With r²SCAN, we obtain for N on O's site in amorphous La2Si2O7 (mean over sites) (remark: the same calculation in HSE06 failed its lab check; a learned potential made the glass) a (+/0) charge transition level above the VBM of 1.03 eV, a (0/−) charge transition level above the VBM of 1.40 eV and a (+/−) charge transition level above the VBM of 1.22 eV.